| Compound | Space group | System | Theory | Remark | Result |
|---|---|---|---|---|---|
| CdPa₂NpO₈ | I4̄m2 | - | HSE06 | - | calculated least direct gap 3.34 eV |
| sodium lutetium sulfide | R3̄m | Hᵢ, in the growth that favours it most | r²SCAN with HSE06 band edges | - | formation energy with Fermi level in mid gap 1.78 eV |
| ordered AlP₀.₆As₀.₄ | Imm2 | - | PBEsol | - | static permittivity 10.9 |
| ZrNb₅ | Cmmm | - | r2SCAN | - | elastic constant (C11) 185 GPa; elastic constant (C12) 145 GPa; elastic constant (C13) 116 GPa; elastic constant (C22) 196 GPa; elastic constant (C23) 118 GPa; elastic constant (C33) 220 GPa |
| BaNi₂Rh | R3m | - | r2SCAN | - | Neel temperature 282 K; mean field temperature 415 K; Curie Weiss temperature 368 K; magnon bandwidth 833 meV; fastest magnon speed 24 km/s |
| KGaW₂O₈ | P3̄m1 | - | r2SCAN | - | energy above hull 34 meV/atom; cohesive energy 5.81 eV/atom; density 5.15 g/cm³; formation energy with spin-orbit coupling -2.267 eV/atom |
| wurtzite indium phosphide | P6₃mc | Pᵢ, in the growth that favours it most | r²SCAN+rVV10 with HSE06 band edges | further charges may be stable | formation energy with Fermi level in mid gap 2.75 eV |
| C₂₆H₁₆N₄O₄ | P1̄ | - | r²SCAN+rVV10 shifted to the HSE06 gap | - | calculated onset above band gap 0.01 eV; onset of direct absorption at 10 per μm 2.87 eV; direct absorption at 589 nm 0.00 per μm; efficiency of an ideal solar cell 0.5 μm thick by direct absorption 14.0 % |